Computed values

We ran PET-OMAD-S (machine-learned potential) on Ca₄PbTe₅ (I4/mmm, no. 139) and found that its unit cell volume (20 atoms) is 634.0 Å³.
We ran r2SCAN+rVV10 on Bi₂F₂LaTe₂ (R3̄m, no. 166) and found that its volume of the unit cell (hexagonal axes) is 1110 Å³ and its number of formula units Z is 6.